Computed values

Q: What does PBEsol give for orthorhombic NbTl3O4 (Imm2, no. 44)?
A: The cell volume V (16 atoms) is 333.6 Å³.

Q: What does PBEsol give for cubic Ca2C (Fm-3m, no. 225)?
A: The unit cell volume (Z = 4) is 239.0 Å³.

Q: What does LDA give for Cd2V2O7 (C2/m)?
A: The unit cell volume is 294.5 Å³ and the number of formula units Z is 2.

Task: estimate the HSE06 result for TiAs2 (P6422).
Answer: cell volume (9 atoms) 145.2 Å³ and volume per atom 16.14 Å³